CoMg$_{2}$Sc$_{3}$ (Cmmm); r2SCAN; average Bader charge of Sc: 1.20 e; average Bader charge of Co: -2.85 e
Au$_{2}$La$_{2}$Ni (C2/m); PET-OMat-S (machine-learned potential); V/N: 25 Å^3/atom